At the HSE06 hybrid DFT level, pyrochlore Y2Mo2O7 shows a cell volume V of 1076 Å³, a number of atoms in the cell of 88 and a volume per atom of 12.23 Å³.
According to optB88-vdW+U, MgHg2Se2Te in Imm2 has a cell volume V (Z = 2) of 376.0 Å³ and a volume per atom of 31.34 Å³.
At the r2SCAN meta-GGA level, CrNi3P4 in Pm shows a cell volume V (Z = 1) of 97.36 Å³.
According to HSE06 hybrid DFT, Ca2MoInN in P4/mmm has a cell volume V (Z = 1) of 104.6 Å³ and a volume per atom of 20.91 Å³.
At the r2SCAN meta-GGA level, MgInSn4 in C2/m shows a cell volume V (Z = 2) of 317.9 Å³ and a volume per atom of 26.49 Å³.
According to revPBE, PbSn3O8 in Cmmm has a cell volume V of 330.7 Å³ and a number of atoms in the cell of 24.
According to DFT (PBEsol), Sr2Li2AlSn in P63mc has a cell volume V (Z = 2) of 330.4 Å³ and a volume per atom of 27.54 Å³.
At the DFT (PBE) level, BaHg in Pm-3m shows a cell volume V (Z = 1) of 76.40 Å³.
At the HSE06 hybrid DFT level, AgInTe2O8 in C2/m shows a cell volume V (Z = 2) of 418.0 Å³.
At the PBE+D3(BJ) level, MoReS3Se in Pm shows a cell volume V of 211.2 Å³ and a number of formula units Z of 2.
According to r²SCAN+U, NaFeOF2 in Pna2_1 has a cell volume V (20 atoms) of 228.4 Å³ and a volume per atom of 11.42 Å³.
At the PET-OMat-S (machine-learned potential) level, orthorhombic yttrium nickelate shows a cell volume V of 218.9 Å³ and a number of atoms in the cell of 20.